According to PBEsol, tetragonal LaRh₂Si₂ (space group #139) (lattice parameters set to LaCu₂Si₂ values) has an electrical resistivity at 300 K of 27 μΩ-cm. According to a study of an altermagnet's splitting in HSE06 (with r²SCAN+U+rVV10's k-mesh correction), MnFeF4 (space group I41md) has a mean altermagnetic spin-splitting energy calculated with the HSE06 hybrid functional of 0.020 eV. According to r2SCAN, hcp Re (space group #194) ((0001) biaxial strain, ε = -2.4%) has a minimum optical phonon frequency ω_min at the Γ point (imaginary modes negative) of 87.66 cm^-1. At the r²SCAN+U+rVV10 level, trigonal CsMnVBr₆ (space group #156) shows a formation energy per atom of -1.3 eV per atom.